DFT results

| crystal | space group | method | electronic heat capacity coefficient γel (r2SCAN functional) [mJ/(mol K²)] |
|---|---|---|---|
| hexagonal Sc2ReTc3 | P63/mmc, #194 | r2SCAN with the coupling to phonons | 27.92 |
| Ti3MoC3 | Cmcm | r2SCAN with the coupling to phonons | 6.12 |